Q: What does DFT (r2SCAN) give for PdRhO4 (P21/c, #14)?
A: The incompressibility is 217 GPa.

Task: estimate the DFT-PBEsol result for MnNb15O11 (P4/mmm).
Answer: incompressibility 242 GPa

Task: estimate the r²SCAN+rVV10 result for TiNF (Pmmn, #59).
Answer: incompressibility 84 GPa

Q: What does r²SCAN+rVV10 give for GeS3 (P21/m, #11)?
A: The incompressibility is 20 GPa.